Computed values

Task: estimate the r2SCAN+rVV10 result for the Sr-Mg-Sn compound SrMgSn (#62).
Answer: magnetic moment 0.00 μB per formula unit